First-principles data

formula  space group  functional  remark  result
lanthanum monofluoride (LaF)  Fm-3m, no. 225  GGA-PBE  -  total magnetic moment 0.00 μB/formula unit
GaAl15C8S8  C2, no. 5  r2SCANh  -  total spin moment per formula unit 0.00 μB
L11 PtCo  R-3m  GGA-PBEsol  not the ground state  total spin moment 0.00 μB/formula unit
Sr11YTi8O28  Cm, no. 8  r2SCAN+rVV10  -  total magnetic moment 0.00 μB per formula unit
sodium manganese silicate (Na2MnSiO4)  Pc, no. 7  r2SCAN+U  -  total magnetic moment per formula unit 0.00 μB
CaSn(CO3)2  P21/c, no. 14  r²SCAN  -  magnetic moment 0.00 μB per formula unit
iron(III) fluoride (FeF3)  Pmma, no. 51  HSE  -  total magnetic moment 0.00 μB/formula unit
gamma′-tetrairon nitride  -  PBE0  -  net moment 11.41 μB/formula unit
PtSCl  C2/m, no. 12  r2SCAN+D4  -  total spin moment 0.00 μB/formula unit
Ni3PdO4  R-3m, no. 166  r2SCAN+U  -  magnetic moment per formula unit 0.00 μB
Li2Co2(SO4)3  P1, no. 1  r2SCAN+U  -  magnetic moment 0.00 μB per formula unit
MnFe5GeGa  Amm2, no. 38  rMS-RPBEl  another spin order may be lower  total spin moment 12.27 μB per formula unit
ReOs4Al3  Im-3m, no. 229  r²SCAN  -  total magnetic moment 0.00 μB per formula unit
K6TiVO7  Pc, no. 7  r²SCAN  another spin order may be lower  net magnetic moment 1.01 μB/formula unit
CuInGeS4  I-4, no. 82  r²SCAN  -  total spin moment per formula unit 0.00 μB
Ta2O3F4  Cmcm  r2SCAN+rVV10  -  net moment 0.00 μB/formula unit